Calculated properties

compound  symmetry  case  method  remark  result
Au₂Nb  P6/mmm  Co_Au center, 1/18 substitution  TPSS  -  density of states within about 0.4 eV of the Fermi energy 0.397 states/eV per atom
Mo₅Nb₆Pt  C2/m  Mo_Nb× center (next to 7 Mo, 6 Nb and 1 Pt), 24-site supercell  hybrid DFT (HSE06)  -  density of states within about 0.4 eV of the Fermi energy 0.433 states/eV per atom
Ge₃NZr₅  P6₃/mcm  B_N center, 1/4 substitution  SG4  -  density of states within about 0.4 eV of the Fermi energy 0.499 states/eV per atom
TaWRh4Ni2  C2  -  hybrid DFT (HSE06)  -  density of states within about 0.4 eV of the Fermi energy 0.441 states/eV per atom
Pd2Cu  I4/mmm  Ag substituting for Cu, 1 in 9  hybrid DFT (HSE06)  doubtful  density of states within about 0.4 eV of the Fermi energy 0.502 states/eV per atom
Ag₂Al₅Ni  R3m  Au_Ag center (next to 6 Ag and 6 Al), 1/8 substitution  WC  -  density of states within about 0.4 eV of the Fermi energy 0.425 states/eV per atom
Ba3Sr2CaPd3Ag3  C2  -1% biaxial strain in the (100) plane  rev-vdW-DF2  -  density of states within about 0.4 eV of the Fermi energy 0.507 states/eV per atom
CaIrP  Pmc2₁  -  vdW-DF-cx  -  density of states within about 0.4 eV of the Fermi energy 0.561 states/eV per atom
CSi₃  Cmcm  -  DFT (r2SCAN)  -  density of states within about 0.4 eV of the Fermi energy 0.090 states/eV per atom
CNV₂  Amm2  fixed Ta₂CN cell  r2SCAN+rVV10  -  density of states within about 0.4 eV of the Fermi energy 0.552 states/eV per atom
AuMgPtTa  I4̄m2  -  vdW-DF3-opt2  -  density of states within about 0.4 eV of the Fermi energy 0.583 states/eV per atom
Mo₂O₁₀TaV  P4mm  -  DFT (r2SCAN)  -  density of states within about 0.4 eV of the Fermi energy 0.261 states/eV per atom; DOS spin polarization near E_F 3.61 %; largest on-site spin moment 0.749 μ_B
Sn₄Ti₇  C2/m  Cd_Sn center (10-fold site), 1/12 substitution  DFT (r2SCAN)  -  density of states within about 0.4 eV of the Fermi energy 0.971 states/eV per atom
Cu₅Ti  Cmmm  -  DFT (PBEsol)  -  density of states within about 0.4 eV of the Fermi energy 0.736 states/eV per atom; polycrystalline shear modulus in the Voigt-Reuss-Hill approximation 51.92 GPa; E_VRH 140.5 GPa; max. Γ phonon freq. (computed cell) 264.3 cm-1; Poisson's ratio from the Hill-averaged bulk and shear moduli 0.353; polycrystalline P-wave velocity 5.238 km s⁻¹
Al₃Cu₂La  P6/mmm  -  DFT (r2SCAN)  -  density of states within about 0.4 eV of the Fermi energy 0.287 states/eV per atom
Zr3Ti3V4Si6  Amm2  -  DFT (PBEsol)  -  density of states within about 0.4 eV of the Fermi energy 0.675 states/eV per atom
GaIr₇  Fm3̄m  -  mBEEF  -  density of states within about 0.4 eV of the Fermi energy 0.758 states/eV per atom
AlTe₂Zr₆  P31m  P_Te center, 1/6 substitution  r2SCAN+SOC  -  density of states within about 0.4 eV of the Fermi energy 0.643 states/eV per atom
SnSi5CGe5  Cm  neutral Si vacancy (site 4 of 5), 36-atom cell  r2SCAN+SOC  -  density of states within about 0.4 eV of the Fermi energy 0.186 states/eV per atom
LaPt2ZnAg  F222  -  r2SCAN+D3(BJ)  -  density of states within about 0.4 eV of the Fermi energy 0.396 states/eV per atom; ΔE_mix vs. I4/mmm LaPt₂Zn₂ and I4/mmm LaPt₂Ag₂ 33.01 meV per atom
MoSe₈TiW₂  Pmm2  strained +0.75% in shear between [010] and [100]  DFT (r2SCAN)  -  density of states within about 0.4 eV of the Fermi energy 0.293 states/eV per atom
PdCu3  P63/mmc  neutral H interstitial, 24-atom cell  hybrid DFT (HSE06)  -  density of states within about 0.4 eV of the Fermi energy 0.206 states/eV per atom
CePd₂Zn₃  P6/mmm  fixed CeFe₂Zn₃ cell  DFT (LDA)  -  density of states within about 0.4 eV of the Fermi energy 1.467 states/eV per atom; largest on-site spin moment 0.000 μ_B
Ru₄Sn₄Sr₃  I4̄2m  Srᵢ× center, 33-site supercell  DFT (r2SCAN)  -  density of states within about 0.4 eV of the Fermi energy 0.645 states/eV per atom